Q: What does r²SCAN give for Ba2LaPd9 (space group R-3m)?
A: The unit cell volume (hexagonal axes) is 717.5 Å³ and the number of formula units Z is 3.

Task: estimate the r2SCAN+U+rVV10 result for molybdenum oxytrifluoride (MoOF3) (space group Imm2).
Answer: cell volume (Z = 2) 125.9 Å³

Q: What does r²SCAN give for La2PdGa3 (space group P63/mmc)?
A: The cell volume V (12 atoms) is 252.0 Å³.

Q: What does TM give for RbIF (space group I4/mmm)?
A: The conventional cell volume (Z = 4) is 352.4 Å³ and the volume per atom is 29.37 Å³.

Q: What does PBE+D3 give for CsCl-type PdAl?
A: The volume of the conventional unit cell is 28.02 Å³ and the number of formula units Z is 1.

Q: What does r²SCAN give for Mg3AuZn2 (space group Cmmm)?
A: The conventional cell volume is 208.4 Å³ and the number of formula units Z is 2.

Q: What does SCAN give for LaZrAs (space group P4/nmm)?
A: The unit cell volume is 148.7 Å³, the number of atoms in the cell is 6 and the volume per atom is 24.78 Å³.

Q: What does r²SCAN give for Na2BaSiO4 (space group Pnma)?
A: The unit-cell volume (Z = 4) is 449.9 Å³ and the volume per atom is 14.06 Å³.